Simulation summary

compound	symmetry	theory	result
NaYPb	P63/mmc	r²SCAN	unit cell volume (Z = 2) 165.7 Å³; volume per atom 27.61 Å³
Ba2MnZn2P2O2	I4/mmm	GGA-PBEsol	unit cell volume (Z = 2) 317.0 Å³
Zr5TaSi4	P4/m	PET-OMAD-S (machine-learned potential)	unit cell volume 177.3 Å³; number of atoms in the cell 10
NiAs-type aluminum arsenide	-	AM05	volume of the conventional unit cell 71.97 Å³; number of atoms in the cell 4
ordered SiTe0.5S1.5	C2	PET-OMAD-S (machine-learned potential)	volume of the unit cell (12 atoms) 298.6 Å³
HoCoO3	Pnma	GGA-PBE	unit cell volume (20 atoms) 207.6 Å³
NiFeGaO4	Imma	PBE+U	cell volume 298.2 Å³; number of formula units Z 4
O3-NaScO2	-	GGA-PBEsol	cell volume (hexagonal axes) 139.1 Å³; number of atoms in the cell 12
V2CO	P63/mmc	r²SCAN	unit-cell volume 73.06 Å³; number of atoms in the cell 8
LaCdSi	Cmcm	AM05	unit cell volume 289.7 Å³; number of atoms in the cell 12
Ca2Co3Cu	R-3m	GGA-PBEsol	unit cell volume (hexagonal axes, 18 atoms) 272.1 Å³
ScHfMn4	F-43m	GGA-PBEsol	unit-cell volume (Z = 4) 324.8 Å³
Li2PtP	P-6m2	r²SCAN	cell volume V (8 atoms) 117.8 Å³; volume per atom 14.72 Å³
FrLiZnPo2	I-4m2	GGA-PBEsol	conventional cell volume 330.3 Å³; number of atoms in the cell 10
rhombohedral bismuth	R-3m	GGA-PBE	volume of the unit cell (hexagonal axes) 220.6 Å³; number of atoms in the cell 6
InAl2P2As	P3m1	GGA-PBEsol	cell volume V 137.1 Å³; number of atoms in the cell 6; volume per atom 22.85 Å³
TiPd2Sb	P4/mmm	HSE	cell volume V 65.96 Å³; number of atoms in the cell 4
PbSnSe2	R-3m	GGA-PBE	unit cell volume (hexagonal axes) 347.2 Å³; number of formula units Z 3; volume per atom 28.93 Å³
KMgAs	P4/nmm	r2SCAN+rVV10	unit cell volume (6 atoms) 158.0 Å³
Zr6Fe16Si7	I4/mmm	r²SCAN	conventional cell volume (Z = 2) 790.0 Å³; volume per atom 13.62 Å³
Na2CdO2	I4/mmm	r²SCAN	conventional cell volume 152.2 Å³; number of atoms in the cell 10
Sr3CrOsO7	I4mm	r²SCAN	unit-cell volume (24 atoms) 309.1 Å³
Hg2Zn2S3Se	R3m	GGA-PBEsol	unit cell volume (hexagonal axes) 554.2 Å³; number of formula units Z 3
Ge2Si	Imm2	GGA-PBE	unit cell volume (Z = 4) 272.0 Å³